Nb3ICl7 (P3m1) by r2SCAN+rVV10 -> number of electrons in occupied 4d states per Nb atom 3.8, niobium 4d band centre (filled states only, valence band top at zero) -3.31 eV, number of electrons in occupied 5p states per I atom 4.8, iodine 5p band centre (filled states only, valence band top at zero) -4.44 eV, number of electrons in occupied 3p states per Cl atom 5.3, chlorine 3p band centre (filled states only, valence band top at zero) -4.91 eV
Ir3B2 (Fdd2) by r2SCAN meta-GGA -> number of electrons in occupied 5d states per Ir atom 7.8, band center ε_5d − EF of occupied Ir states -3.64 eV, number of electrons in occupied 2p states per B atom 2.5, band center ε_2p − EF of occupied B states -5.27 eV
Sr2Cu2TeO6Br2 (P21/c) by r2SCAN+U -> number of electrons in occupied 3d states per Cu atom 9.2, copper 3d band centre (filled states only, valence band top at zero) -3.28 eV, number of electrons in occupied 5s states per Te atom 0.7, tellurium 5s band centre (filled states only, valence band top at zero) -9.55 eV, number of electrons in occupied 5p states per Te atom 1.2, tellurium 5p band centre (filled states only, valence band top at zero) -5.51 eV
GaCu2Sr (R-3m) by r2SCAN meta-GGA -> number of electrons in occupied 3d states per Cu atom 9.8, band center ε_3d − EF of occupied Cu states -3.23 eV, number of electrons in occupied 4s states per Ga atom 1.4, band center ε_4s − EF of occupied Ga states -6.75 eV, number of electrons in occupied 4p states per Ga atom 3.2, band center ε_4p − EF of occupied Ga states -2.50 eV
Ba6ZnGa3 (P21/m) by r2SCAN meta-GGA -> number of electrons in occupied 5p states per Ba atom 6.0, band center ε_5p − EF of occupied Ba states -14.32 eV, number of electrons in occupied 3d states per Zn atom 10, band center ε_3d − EF of occupied Zn states -7.24 eV, number of electrons in occupied 4s states per Ga atom 1.6, band center ε_4s − EF of occupied Ga states -5.51 eV
Al3IrHf3Si2 (P-62m) by r2SCAN meta-GGA -> number of electrons in occupied 3p states per Si atom 3.0, band center ε_3p − EF of occupied Si states -4.12 eV
Ba4PHS2 (Imma) by r2SCAN+rVV10 -> number of electrons in occupied 5p states per Ba atom 6.0, barium 5p band centre (filled states only, valence band top at zero) -13.19 eV, number of electrons in occupied 3p states per P atom 5.0, phosphorus 3p band centre (filled states only, valence band top at zero) -0.59 eV, number of electrons in occupied 1s states per H atom 1.6, hydrogen 1s band centre (filled states only, valence band top at zero) -2.90 eV
LaPtCu (P63/mmc) by r2SCAN meta-GGA -> number of electrons in occupied 3d states per Cu atom 9.7, band center ε_3d − EF of occupied Cu states -2.98 eV